formula; space group; functional; remark; result
non-crystalline SiO₂–B₂O₃ (84.4 mol% SiO₂, 15.6 mol% B₂O₃); -; r2SCAN+rVV10; a learned potential made the glass; "mass density (ρ) 2.086 g cm⁻³; Young's modulus E 47.369 GPa; cation coordination number (mean) 3.718; bond length (mean) 1.565 angstrom; ΔE_form -2.851 eV per atom"
AgSc₃; Immm; r2SCAN meta-GGA; -; V/N 22.2 A^3/atom
hexagonal Ti₂GaC(101̄0)/c-BN(110) junction; -; r2SCAN+rVV10; this method failed a lab check: work of separation; work of separation per unit area 1.25 J/m²
Al₅NbRh₄; P4/mmm; r2SCAN meta-GGA; -; "small-sphere absorption in water over the 400–700 nm range 17 μm²/μm³; small-sphere absorption in water over the 700–1350 nm range 5.5 μm²/μm³"